1. triclinic C$_{12}$H$_{14}$O$_{5}$S [P$\bar{1}$]: r²SCAN+rVV10 unit-cell volume (Z = 2) 568.3 Å³, volume per atom 8.880 Å³
2. orthorhombic MgZnSiO$_{4}$ [Imma]: r2SCAN meta-GGA unit cell volume 274.5 Å³, number of formula units Z 4
3. monoclinic Ru$_{2}$GaP [P2$_{1}$]: PET-OMat-S (machine-learned potential) volume of the unit cell 111.6 Å³, number of atoms in the cell 8
4. tetragonal AcSbOSe$_{2}$ [P4/nmm]: r²SCAN+rVV10 unit-cell volume (10 atoms) 250.9 Å³
5. trigonal SrNiTeO$_{6}$ [P312]: r2SCAN meta-GGA volume of the unit cell 118.7 Å³, number of formula units Z 1, volume per atom 13.19 Å³
6. IrWO5 [Amm2]: vdW-DF cell volume V 191.9 Å³, number of atoms in the cell 14, volume per atom 13.71 Å³
7. Ti2GeSi3 [P4/nmm]: r2SCAN meta-GGA volume of the conventional unit cell 174.8 Å³, number of formula units Z 2
8. orthorhombic Zr$_{2}$HfN$_{3}$ [Immm]: SevenNet-l3i5 (machine-learned potential) unit cell volume 144.7 Å³, number of formula units Z 2
9. monoclinic HfTiSeTe$_{3}$ [Pm]: r²SCAN+D3(BJ) unit cell volume 166.2 Å³, number of atoms in the cell 6
10. orthorhombic Rb$_{2}$CdH$_{4}$ [Pnma]: r2SCAN meta-GGA volume of the conventional unit cell (28 atoms) 572.6 Å³
11. triclinic SiSbTe3 [P1]: rev-vdW-DF2 cell volume V (Z = 3) 444.3 Å³
12. tetragonal magnesium indium telluride [I$\bar{4}$]: r²SCAN+rVV10 volume of the unit cell 492.5 Å³, number of formula units Z 2